Simulation summary

According to DFT (PBEsol), trigonal Mg₂HgZn₅Se₈ [P3m1, trigonal] (-1.5% uniaxial strain along [11-20]) (remark: without LO-TO splitting) has a highest-frequency Γ mode without LO–TO splitting of 333 cm-1.
At the r2SCAN meta-GGA level, cubic TaWCr₂ [Fm3̄m, cubic] (remark: without LO-TO splitting) shows a highest-frequency Γ mode without LO–TO splitting of 294 cm-1.
According to PET-OMat-S (machine-learned potential), AgCoRhF6 [P312] (remark: without LO-TO splitting) has a highest-frequency Γ mode without LO–TO splitting of 475 cm-1.
At the MACE-MPA-0 (machine-learned potential) level, trigonal Ti₃TaGa₂N₂ [P3m1, trigonal] (remark: without LO-TO splitting) shows a highest-frequency Γ mode without LO–TO splitting of 504 cm-1.